DFT results

Crystal	Symmetry	Theory	Result
C2/c Cu6Sn5(100) on I-43d Sc4C3(110)	-	r2SCAN+rVV10	d_min (film–substrate) 2.05 Å; dipole-induced potential shift at the interface 2.21 eV
Hf2NiGeSi	C2/m	DFT (r2SCAN)	heat of formation -0.83 eV per atom
NaSrNbVO6	I4122	DFT (r2SCAN)	largest atomic magnetic moment 0.95 Bohr magnetons; saturation magnetisation μ_0M_s 0.10 T; absolute spin polarisation at the Fermi level 100 %; energy gain of the FM state over the most stable alternative spin configuration 6 meV per magnetic atom
PdScAlTe5	P3m1	r2SCAN+rVV10	mean atomic volume 29.1 Å3/atom